DFT results

## rock-salt scandium arsenide
r2SCAN meta-GGA results
N(E) within ~0.2 eV of EF: 0.108 states/eV per atom
isotropically averaged Drude plasma energy: 2.599 eV
bulk resistivity × MFP, directional mean: 52.41 10⁻¹⁶ Ω m²

## CuAu-type NaBi
DFT-LDA results
N(E) within ~0.2 eV of EF: 0.357 states/eV per atom
avg. Fermi velocity vF: 11.03 10⁵ m/s

## CaF2-type PtGa2, ε_biax = +1% in the (110) plane
GGA-PBE results
N(E) within ~0.2 eV of EF: 0.439 states/eV per atom
avg. Fermi velocity vF: 9.355 10⁵ m/s
avg. in-plane stress (+ = tension): 1.557 GPa

## AlB2-type YB2 (P6/mmm)
r2SCAN meta-GGA results
N(E) within ~0.2 eV of EF: 0.286 states/eV per atom
avg. Fermi velocity vF: 6.518 10⁵ m/s
isotropically averaged Drude plasma energy: 5.202 eV
Drude ħω_p (ab-plane component): 5.386 eV
c-axis Drude plasma frequency: 4.811 eV
bulk resistivity × MFP, directional mean: 12.27 10⁻¹⁶ Ω m²

## LaGa2 (#191)
SCAN results
N(E) within ~0.2 eV of EF: 0.474 states/eV per atom
avg. Fermi velocity vF: 5.256 10⁵ m/s

## D022 vanadium trialuminide (#139)
r2SCAN meta-GGA results
N(E) within ~0.2 eV of EF: 0.157 states/eV per atom
avg. Fermi velocity vF: 2.247 10⁵ m/s

## WNbC2 (#44)
GGA-PBEsol results
N(E) within ~0.2 eV of EF: 0.564 states/eV per atom
avg. Fermi velocity vF: 3.410 10⁵ m/s
isotropically averaged Drude plasma energy: 4.579 eV
bulk resistivity × MFP, directional mean: 9.668 10⁻¹⁶ Ω m²

## delta-Al3Ni2 (#164)
r2SCAN meta-GGA results
N(E) within ~0.2 eV of EF: 0.239 states/eV per atom

## CSi3 (#160)
DFT-LDA results
N(E) within ~0.2 eV of EF: 0.179 states/eV per atom
avg. Fermi velocity vF: 6.749 10⁵ m/s

## L12 scandium trialuminide (#221)
GGA-PBE results
N(E) within ~0.2 eV of EF: 0.325 states/eV per atom
avg. Fermi velocity vF: 7.367 10⁵ m/s

## FeB-type titanium monosilicide (#62)
WC results
N(E) within ~0.2 eV of EF: 0.315 states/eV per atom

## L10 PdCd
r2SCAN meta-GGA results
N(E) within ~0.2 eV of EF: 0.248 states/eV per atom
avg. Fermi velocity vF: 10.65 10⁵ m/s

## TaVC2 (R3m)
GGA-PBEsol results
N(E) within ~0.2 eV of EF: 0.545 states/eV per atom
avg. Fermi velocity vF: 3.437 10⁵ m/s
modulus of rigidity (Hill average): 71.81 GPa
Young's modulus (Voigt–Reuss–Hill average): 194.4 GPa
elastic tensor component C11: 323.7 GPa
elastic tensor component C12: 177.9 GPa

## hcp magnesium (#194)
rSCAN results
N(E) within ~0.2 eV of EF: 0.363 states/eV per atom
avg. Fermi velocity vF: 9.407 10⁵ m/s

## Ba2N (R-3m), -2.4% biaxial strain in the (0001) plane
r2SCAN+D4 results
N(E) within ~0.2 eV of EF: 0.562 states/eV per atom
avg. Fermi velocity vF: 3.018 10⁵ m/s

## WSi (#221), lattice fixed to that of RuSi
revPBE results
N(E) within ~0.2 eV of EF: 1.009 states/eV per atom
avg. Fermi velocity vF: 5.006 10⁵ m/s

## LaRh2B2C (#139), lattice fixed to that of LaNi2B2C
GGA-PBEsol results
N(E) within ~0.2 eV of EF: 0.331 states/eV per atom
isotropically averaged Drude plasma energy: 4.789 eV
Drude ħω_p (ab-plane component): 4.918 eV
c-axis Drude plasma frequency: 4.520 eV
bulk resistivity × MFP, directional mean: 12.57 10⁻¹⁶ Ω m²
bulk resistivity × MFP, basal plane: 12.03 10⁻¹⁶ Ω m²

## VAlO3 (#148)
GGA-PBE results
N(E) within ~0.2 eV of EF: 0.509 states/eV per atom
electron spin polarization in an energy window around EF: 99.99 %
maximum spin magnetic moment on a single atom: 1.616 μB

## AgSb (#187)
r2SCAN meta-GGA results
N(E) within ~0.2 eV of EF: 0.398 states/eV per atom
avg. Fermi velocity vF: 11.60 10⁵ m/s
isotropically averaged Drude plasma energy: 8.281 eV
Drude ħω_p (ab-plane component): 9.030 eV
c-axis Drude plasma frequency: 6.530 eV
bulk resistivity × MFP, directional mean: 9.015 10⁻¹⁶ Ω m²

## α-Sn (Fd-3m)
LDA (VWN) results
N(E) within ~0.2 eV of EF: 0.089 states/eV per atom

## CaCu5 (#191)
GGA-PBEsol results
N(E) within ~0.2 eV of EF: 0.433 states/eV per atom
modulus of rigidity (Hill average): 46.07 GPa
Young's modulus (Voigt–Reuss–Hill average): 120.7 GPa
elastic tensor component C11: 150.8 GPa
elastic tensor component C12: 72.43 GPa
elastic tensor component C13: 77.78 GPa

## hcp cadmium, under an applied pressure of 4 GPa
r2SCAN meta-GGA results
N(E) within ~0.2 eV of EF: 0.232 states/eV per atom
avg. Fermi velocity vF: 12.96 10⁵ m/s

## ScAuAl (#186)
GGA-PBEsol results
N(E) within ~0.2 eV of EF: 0.570 states/eV per atom
modulus of rigidity (Hill average): 56.63 GPa
Young's modulus (Voigt–Reuss–Hill average): 144.1 GPa
elastic tensor component C11: 235.9 GPa
elastic tensor component C12: 93.39 GPa
elastic tensor component C13: 66.84 GPa

## ScNi (#221), under an applied pressure of 8 GPa
GGA-PBEsol results
N(E) within ~0.2 eV of EF: 0.610 states/eV per atom
avg. Fermi velocity vF: 6.362 10⁵ m/s
modulus of rigidity (Hill average): 57.17 GPa
Young's modulus (Voigt–Reuss–Hill average): 152.2 GPa
elastic tensor component C11: 218.0 GPa
elastic tensor component C12: 116.7 GPa

## L12 ScPd3 (#221)
GGA-PBEsol results
N(E) within ~0.2 eV of EF: 0.637 states/eV per atom
avg. Fermi velocity vF: 3.758 10⁵ m/s
isotropically averaged Drude plasma energy: 4.826 eV
bulk resistivity × MFP, directional mean: 11.18 10⁻¹⁶ Ω m²

## TaZrC2 (#141)
DFT-LDA results
N(E) within ~0.2 eV of EF: 0.276 states/eV per atom

## CaIr2 (#227), lattice fixed to that of SrIr2
GGA-PBEsol results
N(E) within ~0.2 eV of EF: 1.026 states/eV per atom
isotropically averaged Drude plasma energy: 3.422 eV
bulk resistivity × MFP, directional mean: 12.29 10⁻¹⁶ Ω m²

## TaNbC2 (P4/mmm)
rSCAN results
N(E) within ~0.2 eV of EF: 0.314 states/eV per atom
avg. Fermi velocity vF: 9.051 10⁵ m/s

## LiTlO2 (#141), lattice fixed to that of LiScO2
SCAN results
N(E) within ~0.2 eV of EF: 0.049 states/eV per atom

## NiRuAl2 (#123)
PBE+SOC results
N(E) within ~0.2 eV of EF: 0.350 states/eV per atom
avg. Fermi velocity vF: 5.296 10⁵ m/s

## Pt3Se5S (R3)
GGA-PBE results
remark: doubtful
N(E) within ~0.2 eV of EF: 0.189 states/eV per atom

## ZrVNi4 (C2/m)
DFT-LDA results
N(E) within ~0.2 eV of EF: 0.610 states/eV per atom